Calculated properties

Crystal, Symmetry, Theory, Result
monoclinic MgAg2SiS4, "Pc, monoclinic", r2SCAN meta-GGA, conventional cell volume 347.5 Å³; number of formula units Z 2; volume per atom 21.72 Å³
Y6Ti17O43, F-43m, r2SCAN meta-GGA, conventional cell volume 3313 Å³; number of formula units Z 4
orthorhombic Al2GaInSb4, "Pmm2, orthorhombic", GGA-PBEsol, conventional cell volume 242.0 Å³; number of formula units Z 1
tetragonal SnAg2Au2Sb, "I4mm, tetragonal", r2SCAN meta-GGA, conventional cell volume 246.5 Å³; number of formula units Z 2; volume per atom 20.54 Å³
triclinic N2S7, "P-1, triclinic", rev-vdW-DF2, conventional cell volume 373.3 Å³; number of atoms in the cell 18
beta-Mo2HfO8, -, GGA-PBEsol, conventional cell volume (Z = 4) 558.6 Å³; volume per atom 12.70 Å³
EuIrCuZn, R3m, GGA-PBEsol, "conventional cell volume (hexagonal axes, 12 atoms) 228.7 Å³"
baddeleyite-type HfO2, -, DFT-LDA, conventional cell volume 132.1 Å³; number of formula units Z 4
trigonal Cr2Li14N8H, "P-3, trigonal", r2SCAN meta-GGA, conventional cell volume 238.2 Å³; number of formula units Z 1
calcite-type AlBO3, "R-3c, rhombohedral", GGA-PBE, conventional cell volume (hexagonal axes) 245.1 Å³; number of formula units Z 6; volume per atom 8.170 Å³
B3P2Sb, Imm2, GGA-PBE, conventional cell volume (12 atoms) 163.8 Å³
rhombohedral Ga4As3, "R-3m, rhombohedral", GGA-PBEsol, conventional cell volume (hexagonal axes) 396.5 Å³; number of formula units Z 3